| crystal | space group | method | minimum direct G0W0 band gap (HSE06 starting point) [eV] | minimum direct gap minus fundamental gap (G0W0 on HSE06) [eV] | observed |
|---|---|---|---|---|---|
| Ga4SnS7 | Pmn21 | G0W0 from HSE06 | 4.19 | 0.08 | Ga4SnS7 (monoclinic, Pc): band gap 3.1 eV |